We ran r²SCAN+U on Cs2TlVF6 [R-3m] and found that its 3d-projected electron count per V site in the occupied bands is 2.9, its V 3d-band center vs. VBM (occupied states) is -2.28 eV, its 2p-projected electron count per F site in the occupied bands is 5.7 and its F 2p-band center vs. VBM (occupied states) is -4.51 eV. When CaTiSb [P4/nmm] is calculated with r²SCAN + spin-orbit coupling, the magnetocrystalline anisotropy constant is 0.11 MJ/m³ and the magnetic anisotropy ΔE is 0.050 meV per magnetic atom. When Y4O(NO3)(OH)9 [P21] is calculated with r2SCAN, the Pugh ratio (K/G) is 1.94, the longitudinal wave speed cL is 5.77 km/s, the transverse wave speed cT is 3.19 km/s, the average sound velocity is 3.55 km/s, the Debye temperature TD is 489 K and the κ_min is 1.4 W/mK. We ran r²SCAN+rVV10 on orthorhombic KAuO2(011)/orthorhombic BaZnOS(110) and found that its work of separation W_sep is 0.923 J/m^2, its closest atomic contact across the interface is 2.02 Å and its interface dipole potential is -0.823 eV. We ran r2SCAN on neutral antisite Ga on the C sublattice in Ti2GaC [R-3m] (28-site supercell) and found that its average displacement of first-nearest-neighbor atoms away from the defect site is 0.256 Å and its maximum atomic displacement in the host lattice is 0.257 Å. When Sr2RhO4 [I4/mmm] is calculated with PBEsol+DMFT at 600 K, the proportion of states on the magnetic ions at the poorer edge of the DMFT band gap, defined as 0 if the gap is absent or set by a broad band is 0.00 %. We ran r²SCAN with HSE06 band edges on a substitutional C impurity at the O site in rutile GeO2 (under the most favorable growth conditions for the defect) (remark: further charges may be stable) and found that its ΔEf(q = 0) with the Fermi energy at the VBM is 4.89 eV and its ΔEf(q = -1) with the Fermi energy at the VBM is 7.04 eV. When a-Hf0.5Al0.26Zr0.15La0.09O1.09N0.49 is calculated with r²SCAN+rVV10 (remark: a learned potential made the glass; this method failed its lab check; its conductivities tend to be low), the vibrational thermal conductivity at 100 K in the Allen–Feldman model is 0.366 W/mK, the vibrational thermal conductivity at 150 K in the Allen–Feldman model is 0.515 W/mK, the vibrational thermal conductivity at 200 K in the Allen–Feldman model is 0.633 W/mK, the vibrational thermal conductivity at 250 K in the Allen–Feldman model is 0.720 W/mK, the vibrational thermal conductivity at 400 K in the Allen–Feldman model is 0.865 W/mK and the vibrational thermal conductivity at 500 K in the Allen–Feldman model is 0.911 W/mK. We ran HSE06 with spin-orbit coupling on cristobalite-like GeSe2 [I-42d] and found that its HSE06 direct–fundamental gap difference including SOC is 0.33 eV and its HSE06 band gap reduction due to spin-orbit coupling is 0.08 eV. When BaSm2S4(001) surface [Pnma] (S-terminated, with S and Ba beneath, from the bulk band edges) is calculated with r²SCAN+rVV10 (remark: 4f levels left out), the surface electron affinity (EA) is 4.0 eV. When Sn substituting for As in Si3As4 [P-43m] (1 in 16) is calculated with PBEsol, the theoretical HOMO-LUMO gap is 0.000 eV. When rhombohedral KNdS2(10-14)/monoclinic BaBiO3(010) is calculated with r²SCAN+rVV10, the work of separation W_sep is 0.95 J/m^2, the closest atomic contact across the interface is 1.68 Å and the interface dipole potential is -0.01 eV. We ran r²SCAN+U on Mg2MnF6 [P-31m] and found that its hydrostatic pressure coefficient of the energy gap is -8.7 meV/GPa, its theoretical band gap volume deformation potential is 0.81 eV, its theoretical V(∂Eg^dir/∂V) is 0.81 eV, its logarithmic volume derivative of the magnetic moment is 0.00 and its bulk modulus B is 93.2 GPa. When Cu3Si [Pm-3m] is calculated with r2SCAN, the ε2 at 0.5 eV excluding the intraband (Drude) term is 9.9, the ε2 at 0.75 eV excluding the intraband (Drude) term is 18, the ε2 at 1 eV excluding the intraband (Drude) term is 22, the ε2 at 1.25 eV excluding the intraband (Drude) term is 22, the ε2 at 1.5 eV excluding the intraband (Drude) term is 23 and the ε2 at 2 eV excluding the intraband (Drude) term is 10. We ran optB86b-vdW on C18H8N4O2 [C2/m] (at 4 GPa) and found that its harmonic average of the effective mass of holes over crystal directions is 1.640 m0. When ZnMn2CrO6 [R3] (-0.75% biaxial strain in the (0001) plane) is calculated with r2SCAN, the lattice parameter a is 4.951 Å, the lattice parameter c is 13.66 Å, the density is 5.553 g cm⁻³, the mean nearest-neighbour distance is 1.930 Å, the shortest bond length from Mn to its first coordination sphere is 1.916 Å and the maximum distance from Mn to its first-shell neighbors is 2.026 Å. We ran r2SCAN on ThMg16Al12 [I-43m] and found that its cell volume per atom is 20 Å³/atom. We ran r2SCAN on Ca2ZnGa3 [Cm] and found that its volume-normalized absorption cross section of a small nanosphere in water (400–700 nm) is 11 μm²/μm³ and its volume-normalized absorption cross section of a small nanosphere in water (700–1350 nm) is 4.9 μm²/μm³. When Fe5Co6Ge [Immm] is calculated with r2SCAN, the elastic constant C44 is 146 GPa, the elastic constant C55 is 78.4 GPa and the elastic constant C66 is 144 GPa. We ran Boltzmann equation in r²SCAN, with Se's mass set to 48 on Mg2SeS [R-3m] (temperature: 300, mass of: Se, mass: 48.0) and found that its orientation-averaged phonon thermal conductivity at 300 K from the Boltzmann transport equation using r²SCAN and a modified mass for one element is 7.18 W/mK, its maximum directional κL at 300 K from the r2SCAN phonon Boltzmann transport equation with one element's mass modified is 7.76 W/mK, its smallest principal component of the lattice thermal conductivity tensor at 300 K from the Boltzmann transport equation with r²SCAN and a modified mass for one element is 6.89 W/mK, its lattice thermal conductivity anisotropy κ_max/κ_min at 300 K with one element's mass changed (BTE, r2SCAN) is 1.13, its direction-averaged κL at 300 K without isotope scattering (r2SCAN phonon BTE, modified atomic mass for one element) is 7.42 W/mK and its mean relative phonon linewidth at 300 K (BTE, r2SCAN, one element's mass changed) is 1.95 %. We ran sX-LDA on Sn2GeSi5 [Amm2] and found that its theoretical band gap is 0.4 eV. We ran r2SCAN on Y2AlTeSeBr3Cl2 [C2] and found that its formation energy from the elements is -1.9 eV per atom. We ran r²SCAN + spin-orbit coupling on p-type conduction in Sr3SiO5 [I4/mcm] and found that its thermopower S with 1e+18 carriers/cm³ at 900 K is 854 uV/K, its thermopower S with 1e+19 carriers/cm³ at 900 K is 656 uV/K, its thermopower S with 1e+20 carriers/cm³ at 900 K is 457 uV/K and its thermopower S with 1e+21 carriers/cm³ at 900 K is 258 uV/K. We ran LDA on Ca3Al2Si2(010) surface [Immm] (t_film = 4.5 Å) and found that its work function φ is 2.6 eV. When electrons in Ga2AlN3 [Imm2] is calculated with HSE06 + spin-orbit coupling, the peak thermoelectric power factor per relaxation time at 300 K is 2.0 ×10¹⁰ W/(m K² s), the peak thermoelectric power factor per relaxation time at 600 K is 5.5 ×10¹⁰ W/(m K² s) and the peak thermoelectric power factor per relaxation time at 900 K is 10 ×10¹⁰ W/(m K² s). We ran r2SCAN on Fe2As3 [R-3c] and found that its orbital-resolved DOS at EF for Fe 3d (eV⁻¹ per Fe atom) is 0.21, its orbital-resolved DOS at EF for As 4s (eV⁻¹ per As atom) is 0.007 and its orbital-resolved DOS at EF for As 4p (eV⁻¹ per As atom) is 0.065. When Ca4CuAl3 [Pmm2] is calculated with r2SCAN, the shear modulus is 20.4 GPa, the modulus of elasticity in tension is 51.1 GPa, the negative ratio of transverse to axial strain is 0.25, the density is 2.34 g cm⁻³, the bulk modulus B is 32.1 GPa and the universal anisotropy index A^U is 1.7. We ran r2SCAN on Y3AuGe3 [C2/m] and found that its reflectivity at 450 nm is 48 %, its reflectivity at 550 nm is 49 %, its reflectivity at 633 nm is 46 % and its reflectivity at 650 nm is 45 %. When In5As2Sb3 [Imm2] is calculated with r²SCAN0, the theoretical direct band gap is 0.820 eV. Experimentally, InAs0.4Sb0.6 (alloy, F-43m) has an optical gap of 0.1 eV (298 K, approximate composition of gap minimum; may be raised by Moss-Burstein shift, optical absorption). When hexagonal AuSn(0001) on top of orthorhombic AlGaN2(100) [wurtzite (11-20)] is calculated with r²SCAN+rVV10 with HSE06 band edges (remark: this method failed a lab check: a barrier's change between two metals on one substrate), the Schottky barrier Φn is 1.79 eV and the Schottky barrier Φp is 2.60 eV. When KIn(TeO3)2 [Pnma] (geometry optimized with r2SCAN) is calculated with G0W0 and the Bethe-Salpeter equation, for the lowest exciton, which may be dark or indirect, the theoretical optical gap is 4.31 eV. We ran r²SCAN + spin-orbit coupling on p-type conduction in alpha-AgGaO2 (remark: The undoped crystal's own electrons and holes change the coefficient by 10 μV/K or more up to 10¹⁸ per cm³ at 900 K, and the second set's often at heavier doping and lower temperature too. Those values hang on the gap, and on giving electrons and holes the same relaxation time. r2SCAN usually makes a gap too narrow. HSE06 gives these bands a gap of 2.01 eV) and found that its thermopower S with 1e+18 carriers/cm³ at 600 K is 782 uV/K, its thermopower S with 1e+19 carriers/cm³ at 600 K is 584 uV/K, its thermopower S with 1e+20 carriers/cm³ at 600 K is 386 uV/K and its thermopower S with 1e+21 carriers/cm³ at 600 K is 195 uV/K.